Calculations on ZrAuZn (#38) with DFT (PBEsol) yield a conventional cell volume of 103.2 Å³, a number of formula units Z of 2 and a volume per atom of 17.20 Å³.
With EAM (force field), we obtain for TiAg2Al (#225) a cell volume V (16 atoms) of 286.9 Å³.
Calculations on B2S2O9 (#5) with r2SCAN+D3(BJ) yield a unit cell volume (Z = 2) of 275.3 Å³ and a volume per atom of 10.59 Å³.
With rev-vdW-DF2, we obtain for GePbMg2O4 (#25) a conventional cell volume (Z = 1) of 135.0 Å³.